formula & space group & system & method & remark & result \\
\hline
AgGaP2Se6 & P-31c & F on Se's site & HSE06 & - & charge-state transition level (+/-) referenced to the VBM 0.87 eV; charge-state transition level (+/-) under the CBM 0.49 eV \\
HfS2 & P63/mmc & scandium replacing hafnium & HSE06 & further charges may be stable & charge-state transition level (0/-) referenced to the VBM 0.06 eV; charge-state transition level (0/-) under the CBM 1.82 eV \\
Mg4TiN4 & P-1 & nitrogen vacancy, 2i site at (0.34, 0.32, 0.53) & HSE06 & - & charge-state transition level (3+/2+) referenced to the VBM 0.38 eV; charge-state transition level (3+/2+) under the CBM 2.40 eV; charge-state transition level (2+/+) referenced to the VBM 1.17 eV; charge-state transition level (2+/+) under the CBM 1.62 eV; charge-state transition level (+/0) referenced to the VBM 2.61 eV; charge-state transition level (+/0) under the CBM 0.18 eV \\
alpha-cristobalite GeO2 & P41212 & As on Ge's site & r²SCAN with HSE06 band edges & - & charge-state transition level (+/-) referenced to the VBM 3.97 eV; charge-state transition level (+/-) under the CBM 1.48 eV \\